Task: estimate the r2SCAN+rVV10 result for Sn2AlCuP4 in I-4.
Answer: mean mass of the heavier carrier 0.40 mₑ

Q: What does r2SCAN+rVV10 give for HfSrSeS2 in Pnma?
A: The mean mass of the heavier carrier is 0.51 mₑ.

Task: estimate the r2SCAN+rVV10 result for AgCsBr2 in Cmcm.
Answer: mean mass of the heavier carrier 1.07 mₑ and ratio of the heavier carrier's mean mass to the lighter one's 3.14

Q: What does r2SCAN+rVV10 give for CaHfS3 (calcium hafnium sulfide) in Pnma?
A: The mean mass of the heavier carrier is 0.79 mₑ.

Task: estimate the r2SCAN meta-GGA result for Pb2K2O3 in I2_13.
Answer: mean mass of the heavier carrier 0.51 mₑ

Task: estimate the r2SCAN meta-GGA result for NaReO4 in I41/a.
Answer: mean mass of the heavier carrier 4.48 mₑ and ratio of the heavier carrier's mean mass to the lighter one's 1.47

Task: estimate the r2SCAN meta-GGA result for Pb2CaSrS4 in P4mm.
Answer: mean mass of the heavier carrier 0.32 mₑ

Q: What does r2SCAN+rVV10 give for Ga2InAsP2 in Imm2?
A: The mean mass of the heavier carrier is 0.29 mₑ.

Task: estimate the r2SCAN meta-GGA result for Cd2BaP2 in P-3m1.
Answer: mean mass of the heavier carrier 0.43 mₑ

Q: What does r2SCAN+rVV10 give for BaS3 in P-421m?
A: The mean mass of the heavier carrier is 1.52 mₑ.

Q: What does r2SCAN meta-GGA give for ZnNaP in P6_3/mmc?
A: The mean mass of the heavier carrier is 0.44 mₑ.

Q: What does r2SCAN meta-GGA give for Sr2NaSbO in Pmma?
A: The mean mass of the heavier carrier is 0.45 mₑ.

Task: estimate the r2SCAN meta-GGA result for Ag3P16I3 in Pmn2_1.
Answer: mean mass of the heavier carrier 0.37 mₑ